DFT results

## monoclinic GdCOB (Cm, No. 8)
r2SCAN and HSE06 results
longitudinal e_max: 0.92 C m⁻²
maximum d_33 over all directions: 7.9 pC/N
highest shear-mode piezoelectric charge coefficient: 14.4 pC/N
magnitude of the hydrostatic piezoelectric strain constant: 2.9 pC/N
highest longitudinal piezoelectric coefficient g: 75.0 mV m/N
maximum thickness-mode electromechanical coupling coefficient k_t²: 4.7 %

## α-BiSeO3Cl
DFT (r2SCAN) results
longitudinal e_max: 0.31 C m⁻²
maximum d_33 over all directions: 6.5 pC/N
highest shear-mode piezoelectric charge coefficient: 14.0 pC/N
magnitude of the hydrostatic piezoelectric strain constant: 0.0 pC/N
highest longitudinal piezoelectric coefficient g: 38.1 mV m/N
maximum thickness-mode electromechanical coupling coefficient k_t²: 1.0 %

## half-Heusler GaPtTa
DFT (r2SCAN) results
longitudinal e_max: 0.30 C m⁻²
maximum d_33 over all directions: 1.4 pC/N
highest shear-mode piezoelectric charge coefficient: 2.5 pC/N
magnitude of the hydrostatic piezoelectric strain constant: 0.0 pC/N
highest longitudinal piezoelectric coefficient g: 6.8 mV m/N
maximum thickness-mode electromechanical coupling coefficient k_t²: 0.1 %

## trigonal Y6BaSi3B6O24F2 (P3m1, No. 156)
DFT (r2SCAN) results
longitudinal e_max: 0.60 C m⁻²
maximum d_33 over all directions: 3.5 pC/N
highest shear-mode piezoelectric charge coefficient: 6.5 pC/N
magnitude of the hydrostatic piezoelectric strain constant: 1.9 pC/N
highest longitudinal piezoelectric coefficient g: 38.8 mV m/N
maximum thickness-mode electromechanical coupling coefficient k_t²: 1.9 %